When tetragonal BaBiTe2F in P4/nmm, #129 is calculated with r2SCAN+rVV10, the effective mass of electrons in the (001) plane is 0.14 m₀ and the electron m* (∥ c) is 30 m₀.

We ran r2SCAN+rVV10 on tetragonal Zn2SnSe4 in I-4, #82 and found that its effective mass of electrons in the (001) plane is 0.15 m₀ and its electron m* (∥ c) is 0.21 m₀.

When β-Zr2O(PO4)2 is calculated with DFT-r2SCAN, the electron effective mass along [010] is 1.2 m₀ and the effective mass of electrons along the crystallographic a axis is 1.5 m₀.

We ran DFT-r2SCAN on monoclinic ZnPdF5 in C2/c, #15 and found that its electron effective mass in a direction tilted 18 degrees from the a axis is 1.6 m₀, its electron effective mass at 18° from c* is 1.8 m₀ and its electron effective mass along [010] is 2.2 m₀.

We ran r2SCAN+rVV10 on monoclinic RbBiGeS4 in P2_1/c, #14 and found that its electron effective mass in a direction tilted 9 degrees from the a axis is 0.38 m₀, its electron effective mass along [010] is 0.50 m₀ and its electron effective mass at 9° from c* is 3.8 m₀.

We ran DFT-r2SCAN on Ag2HfS3 in C2/m and found that its electron effective mass m* along a direction tilted 2° from the reciprocal axis a* is 0.96 m₀, its electron mass 2° off the c-axis is 1.5 m₀ and its electron effective mass along [010] is 1.8 m₀.

When monoclinic K2Hg3Ge2S8 in C2, #5 is calculated with r2SCAN+rVV10, the electron effective mass me* at 2° to [101] is 0.27 m₀, the electron effective mass me* at 2° to [10−1] is 0.41 m₀ and the electron effective mass along [010] is 0.74 m₀.

When C14H14N2 in P-1 is calculated with r2SCAN+rVV10, the electron effective mass me* at 2° to [01−1] is 1.6 m₀, the electron effective mass m* along a direction tilted 26° from the reciprocal axis a* is 8.1 m₀ and the electron effective mass me* at 17° to [111] is 14 m₀.

We ran r2SCAN+rVV10 on oxammite ((NH4)2C2O4·H2O) and found that its electron m* (∥ c) is 1.7 m₀, its effective mass of electrons along the crystallographic a axis is 1.8 m₀ and its electron effective mass along [010] is 2.5 m₀.

We ran r2SCAN+rVV10 on monoclinic C36H42Cr in C2, #5 and found that its electron effective mass at 22° from c* is 4.1 m₀ and its electron effective mass along [010] is 19 m₀.

We ran r2SCAN+rVV10 on trigonal KLiPtBr6 in P312, #149 and found that its effective mass of electrons in the (001) plane is 5.3 m₀ and its electron m* (∥ c) is 2.9 m₀.

When orthorhombic NaBr3 in Pnma, #62 is calculated with r2SCAN+rVV10, the electron m* (∥ c) is 4.0 m₀, the effective mass of electrons along the crystallographic a axis is 5.7 m₀ and the electron effective mass along [010] is 6.7 m₀.

When monoclinic AgTiF6 in C2/m, #12 is calculated with r2SCAN+rVV10, the electron effective mass along [010] is 20 m₀ and the electron mass 4° off the c-axis is 34 m₀.

When orthorhombic CsNaReH9 in Pnma, #62 is calculated with DFT-r2SCAN, the electron effective mass along [010] is 1.9 m₀, the electron m* (∥ c) is 1.9 m₀ and the effective mass of electrons along the crystallographic a axis is 7.0 m₀.

We ran r2SCAN+rVV10 on C13H9N3O4Se in P-1 and found that its electron effective mass me* at 18° to [110] is 6.8 m₀, its electron effective mass in a direction tilted 17 degrees from the a axis is 22 m₀ and its electron effective mass at 6° from c* is 49 m₀.

When orthorhombic Ba2PN3 in Cmce, #64 is calculated with DFT-r2SCAN, the electron m* (∥ c) is 0.52 m₀, the effective mass of electrons along the crystallographic a axis is 0.93 m₀ and the electron effective mass along [010] is 5.2 m₀.

We ran DFT-r2SCAN on K6CdO4 in P63mc and found that its effective mass of electrons in the (001) plane is 0.44 m₀ and its electron m* (∥ c) is 0.47 m₀.

When rhombohedral InTaF6 in R-3m, #166 is calculated with DFT-r2SCAN, the effective mass of electrons in the (001) plane is 5.4 m₀ and the electron m* (∥ c) is 8.8 m₀.

We ran r2SCAN+rVV10 on ZnC4N6 in Pnma and found that its effective mass of electrons along the crystallographic a axis is 0.76 m₀, its electron effective mass along [010] is 3.1 m₀ and its electron m* (∥ c) is 12 m₀.

When Na4LiBr5 in C2/m is calculated with r2SCAN+rVV10, the electron mass 19° off the c-axis is 0.33 m₀ and the electron effective mass perpendicular to that direction is 0.34 m₀.

When monoclinic TiSnTe6 in C2/m, #12 is calculated with r2SCAN+rVV10, the electron effective mass along [010] is 0.20 m₀, the electron mass 8° off the c-axis is 0.27 m₀ and the electron effective mass m* along a direction tilted 8° from the reciprocal axis a* is 1.1 m₀.

We ran r2SCAN+rVV10 on orthorhombic NaAgC5O5·2H2O in Pbcm, #57 and found that its effective mass of electrons along the crystallographic a axis is 2.1 m₀ and its electron effective mass along [010] is 2.8 m₀.

We ran r2SCAN+rVV10 on SrAg2PdCl6 in P1 and found that its electron effective mass me* at 11° to [1−10] is 1.8 m₀, its electron mass 9° off the c-axis is 3.7 m₀ and its electron effective mass me* at 32° to [11−1] is 13 m₀.

When rhombohedral Li3Tl3CdCl8 in R-3m, #166 is calculated with r2SCAN+rVV10, the effective mass of electrons in the (001) plane is 0.42 m₀ and the electron m* (∥ c) is 0.50 m₀.

We ran r2SCAN+rVV10 on triclinic C14H14IN3O3S in P-1, #2 and found that its electron effective mass along [010] is 22 m₀ and its electron effective mass m* along a direction tilted 3° from the reciprocal axis a* is 38 m₀.

We ran r2SCAN+rVV10 on monoclinic Na3CeY2Se6 in C2/m, #12 and found that its electron effective mass along [010] is 0.78 m₀, its electron effective mass in a direction tilted 3 degrees from the a axis is 0.79 m₀ and its electron effective mass at 3° from c* is 0.83 m₀.

We ran r2SCAN+rVV10 on Zn3In2F8 in C2/m and found that its electron mass 3° off the c-axis is 0.63 m₀, its electron effective mass m* along a direction tilted 3° from the reciprocal axis a* is 0.80 m₀ and its electron effective mass along [010] is 0.92 m₀.

When TlAgPaTe3 in Cmcm is calculated with r2SCAN+rVV10, the effective mass of electrons along the crystallographic a axis is 2.5 m₀, the electron effective mass along [010] is 4.0 m₀ and the electron m* (∥ c) is 9.6 m₀.

When monoclinic Rb4MnBr7 in C2/m, #12 is calculated with r2SCAN+U+rVV10, the effective mass of electrons along the crystallographic a axis is 3.4 m₀, the electron effective mass along [010] is 15 m₀ and the effective electron mass along c* is 27 m₀.

When Mn3O4F2 in P1 is calculated with r2SCAN+U, the electron effective mass in a direction tilted 23 degrees from the a axis is 1.4 m₀, the electron effective mass me* at 15° to [1−10] is 3.3 m₀ and the electron effective mass at 4° from c* is 5.0 m₀.

We ran r2SCAN+U on MnFeGaO4 in Imma and found that its electron effective mass along [010] is 1.2 m₀, its electron m* (∥ c) is 6.0 m₀ and its effective mass of electrons along the crystallographic a axis is 6.8 m₀.

We ran r2SCAN+rVV10 on monoclinic BaAgTaSe4 in P2_1/m, #11 and found that its electron effective mass at 17° from c* is 1.9 m₀, its electron effective mass along [010] is 3.6 m₀ and its electron effective mass in a direction tilted 17 degrees from the a axis is 5.4 m₀.